We ran RPBE on Sb_{Bi} in tetragonal Li2MgBi in P4/mmm (1 of 8 replaced) (remark: doubtful: it includes the strain energy of another functional's geometry) and found that its substitution energy is -0.32 eV. When Ta substituting for Ti in TiSi in Cmmm (1 in 16) is calculated with PBE, the substitution energy is 0.61 eV. When S substituting for P in CaCuP in P63/mmc (1 in 8) is calculated with PBEsol, the substitution energy is -0.10 eV. When Ga_{Ge} (next to 4 Ge) in hexagonal ordered Ge0.75Si0.25 in P63mc (1 of 24 replaced) is calculated with PBEsol, the substitution energy is 0.12 eV. When W_{Nb} in orthorhombic ordered Ta0.5Nb0.5C in Pmma (1 of 8 replaced) is calculated with PBE (remark: doubtful: it includes the strain energy of another functional's geometry), the substitution energy is 1.16 eV. We ran PBE on P_{Te} (site 2 of 2) in rhombohedral IrSeTe in R3 (1 of 8 replaced) and found that its substitution energy is -0.61 eV. When Sn_{Al} in tetragonal ordered AlSb0.5As0.5 in P-4m2 (1 of 16 replaced) is calculated with PBE+D3 (remark: doubtful: it includes the strain energy of another functional's geometry), the substitution energy is 1.26 eV. We ran PBEsol on O_{F} in cubic EuF2 (1 of 16 replaced) and found that its substitution energy is -0.34 eV. We ran MACE-MPA-0 (machine-learned potential) on N_{P} (next to 2 Al and 2 Ga) in orthorhombic AlGa2P2As in Imm2 (1 of 10 replaced) and found that its substitution energy is 0.35 eV. We ran LDA on Te_{Se} (next to 1 Hg and 3 Mg) in rhombohedral ordered Mg0.5Hg0.5Se in R3m (1 of 14 replaced) (remark: doubtful: it includes the strain energy of another functional's geometry) and found that its substitution energy is 0.65 eV. We ran optB88-vdW on Cd_{B} in cristobalite-like BPO4 (1 of 5 replaced) (remark: doubtful: it includes the strain energy of another functional's geometry) and found that its substitution energy is 6.52 eV.